Formula; Symmetry; Method; Result
TaNi2Pd; I4/mmm; DFT (r2SCAN); "V_zz(Ta) 0.34 ×10²¹ V/m²; asymmetry parameter η of the Ta EFG tensor 0.00; size of the Ta NMR quadrupolar coupling C_Q 25.8 MHz; position of the highest-frequency peak in the tantalum NQR spectrum 5.53 MHz; V_zz(Ni) -1.80 ×10²¹ V/m²; asymmetry parameter η of the Ni EFG tensor 0.00"
Br3 Cs8 H1 I4; R-3m; r2SCAN+rVV10; "V_zz(H) -0.006 ×10²¹ V/m²; asymmetry parameter η of the H EFG tensor 0.00; size of the H NMR quadrupolar coupling C_Q 0.0004 MHz; position of the highest-frequency peak in the hydrogen NQR spectrum 0.0003 MHz; V_zz(Br) -1.12 ×10²¹ V/m²; asymmetry parameter η of the Br EFG tensor 0.67"
Ba2 Bi1 La1 O6; I4/m; DFT (r2SCAN); "V_zz(Ba) -11.1 ×10²¹ V/m²; asymmetry parameter η of the Ba EFG tensor 0.00; size of the Ba NMR quadrupolar coupling C_Q 63.3 MHz; position of the highest-frequency peak in the barium NQR spectrum 31.7 MHz; V_zz(La) -0.141 ×10²¹ V/m²; asymmetry parameter η of the La EFG tensor 0.00"
Ru1 Si3 Y1; I4mm; DFT (r2SCAN); "V_zz(Y) 2.06 ×10²¹ V/m²; asymmetry parameter η of the Y EFG tensor 0.00; V_zz(Ru) -2.63 ×10²¹ V/m²; asymmetry parameter η of the Ru EFG tensor 0.00; size of the Ru NMR quadrupolar coupling C_Q 29.2 MHz; position of the highest-frequency peak in the ruthenium NQR spectrum 8.76 MHz"
Co1 Cr1 F6 K1; P-1; r2SCAN+U; "V_zz(K) -0.71 ×10²¹ V/m²; asymmetry parameter η of the K EFG tensor 0.25; size of the K NMR quadrupolar coupling C_Q 1.04 MHz; position of the highest-frequency peak in the potassium NQR spectrum 0.525 MHz"
Ag5 Ba1 In1; I-4m2; DFT (r2SCAN); "V_zz(Ba) -3.43 ×10²¹ V/m²; asymmetry parameter η of the Ba EFG tensor 0.00; size of the Ba NMR quadrupolar coupling C_Q 19.6 MHz; position of the highest-frequency peak in the barium NQR spectrum 9.78 MHz; V_zz(In) -0.85 ×10²¹ V/m²; asymmetry parameter η of the In EFG tensor 0.00"
Ir1 Li1 Sn4; I4/mcm; DFT (r2SCAN); "V_zz(Li) -0.16 ×10²¹ V/m²; asymmetry parameter η of the Li EFG tensor 0.00; size of the Li NMR quadrupolar coupling C_Q 0.157 MHz; position of the highest-frequency peak in the lithium NQR spectrum 0.078 MHz; V_zz(Sn) -7.06 ×10²¹ V/m²; asymmetry parameter η of the Sn EFG tensor 0.88"
BaRhIrGe2; I-4m2; DFT (r2SCAN); "V_zz(Ba) -12.7 ×10²¹ V/m²; asymmetry parameter η of the Ba EFG tensor 0.00; size of the Ba NMR quadrupolar coupling C_Q 72.7 MHz; position of the highest-frequency peak in the barium NQR spectrum 36.4 MHz; asymmetry parameter η of the Rh EFG tensor 0.00"
Ra2SrS3; P-3m1; r2SCAN+rVV10; "V_zz(Ra) -7.69 ×10²¹ V/m²; asymmetry parameter η of the Ra EFG tensor 0.00; V_zz(Sr) 2.18 ×10²¹ V/m²; asymmetry parameter η of the Sr EFG tensor 0.00; size of the Sr NMR quadrupolar coupling C_Q 16.1 MHz; position of the highest-frequency peak in the strontium NQR spectrum 2.68 MHz"
Al1 F5 Mn1; Immm; r2SCAN+U; "V_zz(Mn) -6.14 ×10²¹ V/m²; asymmetry parameter η of the Mn EFG tensor 0.93; size of the Mn NMR quadrupolar coupling C_Q 49.0 MHz; position of the highest-frequency peak in the manganese NQR spectrum 13.1 MHz; V_zz(Al) -1.09 ×10²¹ V/m²; asymmetry parameter η of the Al EFG tensor 0.59"
scheelite-type AgIO4; -; DFT (r2SCAN); "V_zz(O) 19.2 ×10²¹ V/m²; asymmetry parameter η of the O EFG tensor 0.12; size of the O NMR quadrupolar coupling C_Q 11.9 MHz; position of the highest-frequency peak in the oxygen NQR spectrum 3.55 MHz"
B2 Ga1 Mg2 Pt5; P4/mbm; DFT (r2SCAN); "V_zz(Mg) 0.80 ×10²¹ V/m²; asymmetry parameter η of the Mg EFG tensor 0.48; size of the Mg NMR quadrupolar coupling C_Q 3.85 MHz; position of the highest-frequency peak in the magnesium NQR spectrum 1.11 MHz; V_zz(Ga) 1.96 ×10²¹ V/m²; asymmetry parameter η of the Ga EFG tensor 0.00"
Ba2Fe2Si2C; C2/m; DFT (r2SCAN); "V_zz(Ba) 3.40 ×10²¹ V/m²; asymmetry parameter η of the Ba EFG tensor 0.63; size of the Ba NMR quadrupolar coupling C_Q 19.4 MHz; position of the highest-frequency peak in the barium NQR spectrum 10.3 MHz; V_zz(Fe) -4.15 ×10²¹ V/m²; asymmetry parameter η of the Fe EFG tensor 0.22"
B9 Li1 O15 Sr1; R3c; DFT (r2SCAN); "V_zz(Li) 0.046 ×10²¹ V/m²; asymmetry parameter η of the Li EFG tensor 0.00; size of the Li NMR quadrupolar coupling C_Q 0.045 MHz; position of the highest-frequency peak in the lithium NQR spectrum 0.022 MHz; V_zz(Sr) 5.60 ×10²¹ V/m²; asymmetry parameter η of the Sr EFG tensor 0.00"
Cr1 Pd14 Sc1; P4/mmm; DFT (r2SCAN); "V_zz(Sc) -0.46 ×10²¹ V/m²; asymmetry parameter η of the Sc EFG tensor 0.00; size of the Sc NMR quadrupolar coupling C_Q 2.47 MHz; position of the highest-frequency peak in the scandium NQR spectrum 0.529 MHz; V_zz(Cr) 1.22 ×10²¹ V/m²; asymmetry parameter η of the Cr EFG tensor 0.00"
Cu2 Ga1 Nd1 O7 Sr2; Ima2; r2SCAN+U; "V_zz(Sr) -3.25 ×10²¹ V/m²; asymmetry parameter η of the Sr EFG tensor 0.73; size of the Sr NMR quadrupolar coupling C_Q 24.0 MHz; position of the highest-frequency peak in the strontium NQR spectrum 3.82 MHz; V_zz(Cu) -11.3 ×10²¹ V/m²; asymmetry parameter η of the Cu EFG tensor 0.04"